{"compound": "FeZn3Cu5S9", "space_group": "P31m, no. 157", "method": "r²SCAN", "density [g/cm^3]": 4.34, "formation energy with respect to competing phases [meV atom⁻¹]": 37, "cohesive energy per atom [eV/atom]": 3.60, "total DOS at the Fermi energy [per eV per atom]": 0.52}
{"compound": "amorphous Fe61B34W5", "method": "r²SCAN", "remark": "a learned potential made the glass", "density [g/cm^3]": 8.00}
{"compound": "Si0.5Ti0.25Zr0.25O2 glass", "method": "r2SCAN+rVV10", "remark": "a learned potential made the glass", "density [g/cm^3]": 3.31}
{"compound": "Cu2In3", "space_group": "P-3m1", "method": "r²SCAN", "density [g/cm^3]": 8.13}
{"compound": "MgHf2Rh4Sn", "space_group": "R-3m", "method": "r²SCAN", "density [g/cm^3]": 11.6}
{"compound": "NbTlSe3", "space_group": "Pnma, no. 62", "method": "r2SCAN+rVV10", "density [g/cm^3]": 6.94, "formation energy with respect to competing phases [meV atom⁻¹]": 17, "cohesive energy per atom [eV/atom]": 4.21}
{"compound": "BaSeI", "space_group": "Immm", "method": "r²SCAN", "density [g/cm^3]": 4.567, "average nearest-neighbor distance ⟨dNN⟩ [Å]": 3.090, "unit-cell edge length a [Å]": 4.675, "cell length b [Å]": 6.820, "lattice constant c [Å]": 15.66, "average distance from the Se site to its first coordination shell [Å]": 2.399}
{"compound": "Sr2Rh4Bi3Sb", "space_group": "P-4m2", "method": "r²SCAN", "density [g/cm^3]": 9.38}
{"compound": "strontium chloride", "space_group": "P-3m1, no. 164", "experiment": "SrCl2 (cubic, Fm-3m): density 3.05 g/cm³", "method": "HSE06+D3", "density [g/cm^3]": 2.690, "average nearest-neighbor distance ⟨dNN⟩ [Å]": 2.905, "unit-cell edge length a [Å]": 4.416, "shortest interatomic distance involving Sr [Å]": 2.905}
{"compound": "Ba2PO4I", "space_group": "Pbca, no. 61", "method": "r2SCAN+rVV10", "density [g/cm^3]": 4.63, "formation energy with respect to competing phases [meV atom⁻¹]": -9, "cohesive energy per atom [eV/atom]": 5.60}
{"compound": "GaKSe2", "space_group": "I-42d, no. 122", "method": "HSE", "density [g/cm^3]": 3.770, "average nearest-neighbor distance ⟨dNN⟩ [Å]": 2.631, "unit-cell edge length a [Å]": 7.249, "mean bond length between the Ga site and its 4 nearest neighbours [Å]": 2.418}
{"compound": "Ta3GaAg4O12", "space_group": "R-3, no. 148", "method": "r²SCAN", "density [g/cm^3]": 8.85, "formation energy with respect to competing phases [meV atom⁻¹]": 61, "cohesive energy per atom [eV/atom]": 5.52, "total DOS at the Fermi energy [per eV per atom]": 0.27}
{"compound": "Ir2Co3", "space_group": "C2/m, no. 12", "method": "r²SCAN", "density [g/cm^3]": 14.92, "formation energy with respect to competing phases [meV atom⁻¹]": 68, "cohesive energy per atom [eV/atom]": 5.62, "total DOS at the Fermi energy [per eV per atom]": 1.07}
{"compound": "weberite manganese pyroantimonate", "method": "r2SCAN+U", "density [g/cm^3]": 5.89}
{"compound": "Fe3W2Si", "space_group": "P6_3/mmc, no. 194", "method": "r²SCAN", "density [g/cm^3]": 12.33, "cohesive energy per atom [eV/atom]": 5.92, "total DOS at the Fermi energy [per eV per atom]": 0.507}
{"compound": "C14H14AgN5O3", "space_group": "P2/c, no. 13", "method": "r2SCAN+rVV10", "remark": "elastically unstable", "density [g/cm^3]": 1.87}